formula & space group & case & observed & functional & remark & result \\
\hline
parkerite-type Bi2Rh3Se2 & - & - & - & r²SCAN & - & energy of formation -0.4 eV per atom \\
CuHO4P(02-21) & R-3 & terminated by O (out of CuO) over H, 3 O, P, Cu (out of CuO), O, O, HPO, CuO, Cu, HPO, O, 2 O, 2 O, O, HPO, Cu, CuO, HPO, O, O and CuO & - & r²SCAN & - & moment within spheres of topmost atoms (Cu) 0.61 μB \\
Cu4NiRu5 & P3m1 & - & - & SevenNet-0 (machine-learned potential) & - & bulk modulus 180 GPa \\
Ag9Zr & C2/m & - & - & r²SCAN & - & elastic constant (C11) 154 GPa; elastic constant (C12) 102 GPa; elastic constant (C13) 73.8 GPa; elastic constant (C22) 132 GPa; elastic constant (C23) 95.5 GPa; elastic constant (C33) 148 GPa \\
MgCu2Zn4 & I4/mmm & - & - & r²SCAN & - & resistivity times mean free path along worst axis 14.3 ×10⁻¹⁶ Ω m² \\
Ba2Cu2O6Sb & C2/m & - & - & r²SCAN & - & nearest neighbours (Cu–O) 1.89 Å; nearest neighbours (Sb–O) 1.99 Å; nearest neighbours (Ba–O) 2.71 Å \\
hexagonal NbSe2(0001) deposited on trigonal SiO2(10-10) & - & - & - & r2SCAN+rVV10 & - & shortest distance across 1.86 Å \\
AlCr3FeMgO8 & P1 & - & - & r2SCAN+U & - & elastic constant (C11) 321 GPa; elastic constant (C12) 103 GPa; elastic constant (C13) 151 GPa; elastic constant (C22) 306 GPa; elastic constant (C23) 160 GPa; elastic constant (C33) 281 GPa \\
Al3AsPSb & P3m1 & - & - & LDA & - & lowest optical phonon at the zone centre (negative if imaginary) 52.93 cm⁻¹ \\
Bi2HfO4S & P4/mmm & - & - & r²SCAN & - & net moment 0.0 μB per atom \\
Ca4CuAl3 & Pmm2 & - & - & r²SCAN & - & colour CIELAB (L*) 81; colour CIELAB (a*) 3; colour CIELAB (b*) 0.00; colour CIELAB (C*) 3 \\
RuPt2Zn & P4/mmm & - & - & optB88-vdW & - & lowest optical phonon at the zone centre (negative if imaginary) 95.03 cm⁻¹ \\
Li2La3CmSb2O12 & P1 & - & - & r²SCAN & - & mean Bader basin volume (Li) 3.1 Å³; mean Bader basin volume (La) 17.9 Å³; mean Bader basin volume (Cm) 17.0 Å³; mean Bader basin volume (Sb) 8.6 Å³; mean Bader basin volume (O) 13.5 Å³ \\
As5ITe7(10-1) & Cm & terminated by Te over Te and Te, from the bulk band edges & - & r2SCAN+rVV10 & - & surface electron affinity 4.5 eV \\
Fe4Mo4Si7 & I4/mmm & - & - & r²SCAN & - & largest atomic moment 1.65 μB; magnetisation 0.00 T; size of the spin polarisation at Fermi level 0.00 %; lead of parallel spins over the best other order -40 meV per magnetic atom \\
Ca7CuO12V4 & P3m1 & - & - & HSE & - & density 4.23 g/cm³; energy above competing phases 124 meV/atom \\
Al14GaZn & Amm2 & - & - & r²SCAN & - & elastic constant (C44) 37.5 GPa; elastic constant (C55) 29.7 GPa; elastic constant (C66) 31.1 GPa \\
Au3O6Sc & P-1 & - & - & r²SCAN & - & energy above hull 0.0 meV/atom; cohesive energy 4.23 eV/atom; density 9.01 g/cm³; formation energy with spin-orbit coupling -1.119 eV/atom \\
NiPdRhSn & I-4m2 & - & - & r²SCAN & - & nearest neighbours (Ni–Pd) 2.70 Å; nearest neighbours (Ni–Rh) 2.70 Å; nearest neighbours (Rh–Sn) 2.70 Å \\
LiSrBi & Pnma & - & - & r2SCAN with spin–orbit coupling & The undoped crystal's own electrons and holes change the coefficient by 10 μV/K or more up to 10¹⁸ per cm³ at 600 K and up to 10¹⁹ at 900 K, and the second set's often at heavier doping and lower temperature too. Those values hang on the gap, and on giving electrons and holes the same relaxation time. r2SCAN usually makes a gap too narrow & undoped Seebeck coefficient with scattering by density of states (300 K) 657 μV/K; undoped Seebeck coefficient with scattering by density of states (600 K) 341 μV/K; undoped Seebeck coefficient with scattering by density of states (900 K) 240 μV/K \\
Cu4O3Zn & Pmmm & - & - & r²SCAN & - & net moment 0.0 μB per atom \\
RhBO3 & R-3c & at 600 K & - & r²SCAN & - & frequency below which heat is carried (50%) 120 cm-1; frequency below which heat is carried (90%) 219 cm-1 \\
ordered SnTe0.25S0.75 & Pm & - & - & r²SCAN & - & density 5.21 g/cm³; energy above competing phases 29 meV/atom; cohesive energy 3.42 eV/atom \\
TaNb6Ir & Pm-3 & - & - & r²SCAN & - & unscreened plasma energy of free electrons 3.52 eV; lowest plasmon 10.92 eV; plasmonic quality −ε1/ε2 at 633 nm 0.08; sunlight absorbed by an opaque piece 33 %; daylight through a 10 nm film 12 %; mean interband ε2 from 800 to 2500 nm 69 \\
antifluorite Mg2Si & - & - & density 1.9 g/cm³ & r²SCAN & - & energy above hull 0.0 meV/atom; cohesive energy 2.90 eV/atom; density 2.00 g/cm³ \\
O8Sr6Zr & Fm-3m & - & - & rigid-ion Morse (force field) & - & longitudinal speed of sound in a polycrystal 5.174 km/s; transverse speed of sound in a polycrystal 2.945 km/s; elastic Debye temperature 373.8 K \\
As2BaIn2 & R-3m & - & - & r2SCAN+rVV10 & - & elastic constant (C11) 94.5 GPa; elastic constant (C12) 22.9 GPa; elastic constant (C13) 30.2 GPa; elastic constant (C33) 91.6 GPa; elastic constant (C44) 30.8 GPa; elastic constant (C14) 14.7 GPa \\
Ir3MoTi4 & I4/mmm & - & - & r²SCAN & metallic, and in good metals electrons carry most of the heat & electronic thermal conductivity by Wiedemann Franz at 300 K 22 W/(m K); bulk over shear modulus 2.71; longitudinal sound speed 5.35 km/s; transverse sound speed 2.66 km/s; mean sound speed 2.99 km/s; Debye temperature 361 K; minimum lattice thermal conductivity 0.98 W/(m K) \\
In4N2PSb & P3m1 & - & - & CHGNet 0.3.0 (machine-learned potential) & doubtful: it relaxed to a cell whose proportions differ from the given one's by over 8% & volume 22 Å³ per atom \\
Cu2PtTi & P4mm & - & - & HSE & - & density of states within about 0.2 eV of the Fermi level 0.535 states/eV per atom; mean Fermi velocity 4.086 10⁵ m/s \\
EuHgNaSb & F-43m & - & - & r2SCAN+rVV10 & - & energy above hull 0.0 meV/atom; cohesive energy 2.55 eV/atom; density 7.50 g/cm³; formation energy with spin-orbit coupling -0.786 eV/atom \\
USe2Cl2 & C2/m & - & - & HSE & - & calculated band gap 2.0 eV \\